First-principles data

tetragonal ordered GaP$_{0.5}$Sb$_{0.5}$ (P$\bar{4}$m2) by GGA-PBEsol → lowest zone-center optical phonon frequency (negative if imaginary) 66.79 cm⁻¹
rock-salt CaTe (Fm-3m), at 6 GPa by HSE → calculated minimum direct band gap 3.292 eV
hexagonal MgB$_2$ by GGA-PBEsol → Debye temperature from elastic constants 1044 K [experiment: Debye temperature = 965 K (polycrystal, calorimetric)]
CrB-type BaPb by PET-OMAD-S (machine-learned potential) (remark: without LO-TO splitting) → ω$_{max}$(Γ) 103 cm⁻¹